DFT results

| Crystal | Symmetry | Theory | Hole effective mass in the ab plane [m_e] | Hole effective mass along c [m_e] |
|---|---|---|---|---|
| RbCeON | R3m | r2SCAN meta-GGA | 2.6 | 25 |